crystal & symmetry & case & theory & result \\
\hline
intermetallic Sc$_{2}$RhGa$_{8}$ & P4/mmm, No. 123 & - & r²SCAN & principal component of the electric field gradient at the scandium site -0.44 ×10²¹ V/m²; η$_{Q}$(Sc) 0.00; Sc quadrupolar coupling magnitude 2.32 MHz; position of the highest-frequency peak in the scandium NQR spectrum 0.496 MHz; principal component of the electric field gradient at the rhodium site 0.53 ×10²¹ V/m²; η$_{Q}$(Rh) 0.00 \\
intermetallic ScBe$_{13}$ & Fm-3c, No. 226 & - & r²SCAN & 11 component of the elastic stiffness tensor in Voigt notation 321 GPa; 12 component of the elastic stiffness tensor in Voigt notation 12.1 GPa; 44 component of the elastic stiffness tensor in Voigt notation 111 GPa \\
MgIn2VF6 & Fm-3m & - & r²SCAN+U & ratio of bulk to shear moduli (K/G) 2.60; v$_{l}$ 4.91 km/s; v$_{t}$ 2.48 km/s; average sound velocity 2.78 km/s; characteristic Debye temperature Θ 343 K; κ$_{L}$,min 0.94 W/mK \\
intermetallic Mo$_{2}$Ni$_{5}$Pt$_{2}$ & C2/m, No. 12 & - & r²SCAN & formation energy per atom -0.08 eV atom⁻¹ \\
ScBaSe$_{2}$F & P4/mmm, No. 123 & - & HSE06 + spin-orbit coupling & a-axis Seebeck coefficient α$_{a}$ (undoped, T = 900 K) -162 μV/K \\
W3Mo4Mn & Im-3m & - & r²SCAN & bulk elastic modulus 263 GPa \\
intermetallic BaSrSn$_{3}$ & Cmcm, No. 63 & - & r²SCAN & distance between nearest tin atoms 2.86 Å; first-neighbor distance r(Sr–Sn) 3.45 Å; first-neighbor distance r(Ba–Sn) 3.74 Å \\
barium titanate (BaTiO$_{3}$) & C222$_{1}$, No. 20 & holes & r²SCAN + spin-orbit coupling & thermopower at 900 K for a doping level of 1e+18 cm⁻³ 806 μV/K; thermopower at 900 K for a doping level of 1e+19 cm⁻³ 608 μV/K; thermopower at 900 K for a doping level of 1e+20 cm⁻³ 411 μV/K; thermopower at 900 K for a doping level of 1e+21 cm⁻³ 226 μV/K \\